Computed values

compound; symmetry; theory; remark; total magnetization [μB per formula unit]
orthorhombic Fe2Pd3Pt3; Fmmm; r2SCAN; -; 0.00
tetragonal WMn; P4/mmm; r2SCAN; -; 0.00
Rh8CdZn7Sb8; Fm-3m; r²SCAN+rVV10; -; 0.00
Zn26AlS27; F-43m; r²SCANh; -; 0.00
rhombohedral InGaVO4; R3m; r2SCAN; the magnetic order is undecided; 0.00
trigonal CaMn2N2; P-3m1; r²SCAN+rVV10; -; 0.00
tetragonal Sr2Fe2OS2Cl2; I4/mmm; PBEsol; another spin order may be lower; 7.95
CrCo5; Cmmm; PBEsol; "doubtful; another spin order may be lower"; 3.66
orthorhombic In2Te3S2; Cmc21; r²SCAN+rVV10; -; 0.00
tetragonal ScFeBC; P4mm; LDA; another spin order may be lower; 1.40
orthorhombic BiSc6Te4; Cmcm; r2SCAN; the magnetic order is undecided; 2.39
monoclinic Na3CrSiCO7; P21/m; HSE06; other calculations of this phase find no net moment; 3.00
Ti2VSi6; Fddd; r2SCAN; -; 0.00
orthorhombic TiSiCSn; Pmm2; vdW-DF-cx; another spin order may be lower; 0.98
L21 CrCo2Ge; -; r2SCAN; -; 4.00
GaHf2AsS2; P-4m2; r2SCAN; -; 0.00
triclinic Pd2TeS6; P-1; HSE06+D3; -; 0.00
hexagonal Li2RhCu; P-6m2; r2SCAN; the magnetic order is undecided; 0.19
Sr2Bi2O3Se2; C2; r2SCAN; -; 0.00
orthorhombic RaErAuTe3; Cmcm; r²SCAN+rVV10; 4f moments left out; 0.00
orthorhombic TlFeO(CO3); P21212; r²SCAN+U; -; 0.00
cubic PaPtGa; F-43m; r2SCAN; -; 0.00
cubic MnRhCoAl; F-43m; PBEsol; other calculations of this phase find no net moment; 4.03
trigonal Cs3KW2O8; P-3m1; r²SCAN+U; -; 0.00